DFT results

We ran r2SCAN meta-GGA on triclinic B6Ba2O12Zn [P-1] and found that its computed VBM–CBM gap is 4.8 eV.

When triclinic C9H11Br2NO2 [P-1] is calculated with r2SCAN+rVV10, the computed VBM–CBM gap is 2.9 eV.

When orthorhombic FeIrNiV [Pmmm] is calculated with r2SCAN meta-GGA (remark: doubtful), the D(E) averaged from about 0.2 eV below to about 0.2 eV above EF is 0.484 states/eV per atom, the Fermi-surface average of vF is 3.741 10⁵ m/s, the electron spin polarization in an energy window around EF is -65.40 % and the maximum site-projected spin moment is 2.795 μB.

When Ti4Ir3 [C2/m] is calculated with DFT (PBEsol), the K0 is 217 GPa.

We ran r2SCAN+rVV10 on Si2CN4 (100) (Aea2) covered by Cr2AlC (0001) (P6_3/mmc) and found that its shortest film–substrate distance is 1.99 Å and its interface dipole barrier is -0.08 eV.

We ran r2SCAN+rVV10 on Fm-3m K2PtCl6(111) on P-3m1 ZrSe2(0001) and found that its W_sep is 0.266 J/m2, its shortest film–substrate distance is 3.35 Å and its interface dipole barrier is -0.102 eV.

When Sr2Au8Bi [C2/m] is calculated with r2SCAN meta-GGA, the color coordinate L* is 82, the a* (CIELAB colour) is 0.00, the b* is 6 and the C* is 6.

When tetragonal F8MnSrZn2 [I-4] is calculated with r2SCAN+U, the conduction-band effective mass is 0.51 m_0.

We ran r2SCAN meta-GGA on Ca2Zn2Si3 [Cmcm] and found that its real part of the dielectric function at 633 nm is 8.3 and its imaginary permittivity ε″ at 633 nm is 17.

When tetragonal Al2Au2Nd [P4/nmm] is calculated with r2SCAN meta-GGA, the K0 is 109 GPa.

We ran r2SCAN with HSE06 band edges on a sulfur vacancy (V(S)) in orthorhombic RhS3Sb [Pnma] (4c site (0.17, 0.25, 0.49), most favorable growth conditions for this defect) and found that its charge-state +2 formation energy (EF at the VB maximum) is 1.03 eV, its charge-state +1 formation energy (EF at the VB maximum) is 1.47 eV, its charge-state 0 formation energy (EF at the VB maximum) is 1.64 eV, its charge-state -1 formation energy (EF at the VB maximum) is 2.49 eV and its charge-state -2 formation energy (EF at the VB maximum) is 3.12 eV.

We ran r2SCAN meta-GGA on Pd7As [Fm-3m] and found that its real part of the dielectric function at 633 nm is -12 and its imaginary permittivity ε″ at 633 nm is 28.

When HfTiTaNb [P4mm] is calculated with r2SCAN meta-GGA, the DOS at EF is 1.14 per eV per atom.

We ran HSE06 hybrid DFT on trigonal As2O6Pd [P-31m] and found that its computed VBM–CBM gap is 3.5 eV.

When monoclinic CrO11P4 [P2_1/c] is calculated with r2SCAN+U, the mean atomic volume is 14 Å^3/atom.

We ran DFT (PBEsol) on Ni2PdCu3P6 [R-3] and found that its enthalpy of formation is -0.2 eV per atom.